Computed values

r²SCAN predicts that Sb7O6F9 [#39] has an elastic shear modulus of 13 GPa and a tensile modulus of 32 GPa.
r²SCAN gives Ta3W [#223] a ΔEf of 0.02 eV/atom.
r²SCAN+rVV10 gives BaMgSbF [#129] (at 300 K) a median MFP of heat-carrying phonons of 25 nm, a median vg of heat-carrying phonons of 2.0 km s⁻¹ and a median τ of heat-carrying phonons of 12 ps.
r²SCAN + SOC predicts that holes in CaBi2Ta2O9 [#36] (remark: The holes are so heavy that they may hop rather than move in bands, which the calculation assumes) has a thermopower at 600 K for a doping level of 1e+18 cm⁻³ of 812 μV K⁻¹, a thermopower at 600 K for a doping level of 1e+19 cm⁻³ of 614 μV K⁻¹, a thermopower at 600 K for a doping level of 1e+20 cm⁻³ of 416 μV K⁻¹ and a thermopower at 600 K for a doping level of 1e+21 cm⁻³ of 219 μV K⁻¹.
r²SCAN+U gives Ca2AgPuO6 [#12] an average volume of silver atoms by Bader partitioning of 18.5 Å³, an average volume of calcium atoms by Bader partitioning of 12.8 Å³, an average volume of plutonium atoms by Bader partitioning of 13.2 Å³ and an average volume of oxygen atoms by Bader partitioning of 14.6 Å³.
optB86b-vdW predicts that mcconnellite (CuCrO2) (remark: in its own antiferromagnetic order) has a magnetic moment of 0.00 μ_B/atom.
HSE06+D3 gives LiCd2InS4 [#10] a magnetic moment of 0.00 μ_B/atom.
r²SCAN+rVV10 gives Ba3SnTeS4 [Cmcm] a Vzz at the Sn nucleus of 1.75 ×10²¹ V/m², an asymmetry parameter of the electric field gradient at Sn of 0.53, a Vzz at the Te nucleus of 1.71 ×10²¹ V/m² and an asymmetry parameter of the electric field gradient at Te of 0.30.